crystal  case  theory  remark  result
In_Si at the Ti5Si3(10-11)/Si(001) interface  1.69 x 10^14 cm^-2  r²SCAN  another sort of site lies lower; an idealized interface; this method failed its lab check  electron barrier 0.45 eV; hole barrier 0.33 eV
BiVO4(001) [Pbcn] covered by Mo2GaC(0001) [P63/mmc]  -  r2SCAN+rVV10 with HSE06 band edges  this method failed a lab check: a barrier's change between two metals on one substrate  electron barrier 0.377 eV; hole barrier 3.17 eV
InP(100)–NbNi3 interface  -  r2SCAN with HSE06 band edges  this method failed its lab check  electron barrier 0.40 eV; hole barrier 0.93 eV
SiO2(101) [I-42d] covered by SrTl(111) [Pm-3m]  -  r2SCAN+rVV10 with HSE06 band edges  this method failed a lab check: a barrier's change between two metals on one substrate  electron barrier 1.94 eV; hole barrier 5.89 eV
CdS(0001)A [P63mc] covered by Y5Si3(0001) [P63/mcm]  -  r2SCAN+rVV10 with HSE06 band edges  this method failed a lab check: a barrier's change between two metals on one substrate  electron barrier -0.00746 eV; hole barrier 2.20 eV
Pnma Fe3C(010) on P42/mnm GeO2(101)  -  r2SCAN+rVV10 with HSE06 band edges  this method failed a lab check: a barrier's change between two metals on one substrate  electron barrier 0.479 eV; hole barrier 3.27 eV
Rh(001)/SrO-terminated SrTiO3(001) stack  -  r2SCAN+rVV10 with HSE06 band edges  -  electron barrier 0.95 eV
3C-SiC(110)–Ti3Pd5 interface  -  r2SCAN with HSE06 band edges  this method failed its lab check  electron barrier 0.34 eV; hole barrier 1.88 eV